Computed values

* O7SrTi3 (P2_1/m): r²SCAN smallest first-neighbour distance of oxygen 1.772 Å, longest O bond length in the first coordination shell 2.334 Å